crystal & space group & functional & r2SCAN gap without the coupling [eV] \\
\hline
tetragonal K$_2$HfBr$_5$Cl & I4mm & r2SCAN & 3.47 \\
triclinic KYGe$_2$Cl$_8$ & P-1 & r2SCAN & 3.84 \\
monoclinic Rb$_2$CaSn$_2$Se$_4$ & C2/m & r2SCAN & 1.00 \\